Simulation summary

[r2SCAN] LaYPd (P2_1/c, #14): colour CIELAB (L*) = 80, colour CIELAB (a*) = 3, colour CIELAB (b*) = 7, colour CIELAB (C*) = 8
[r2SCAN] TiTaMnRu (F-43m, #216): colour CIELAB (L*) = 83, colour CIELAB (a*) = -1, colour CIELAB (b*) = -1, colour CIELAB (C*) = 2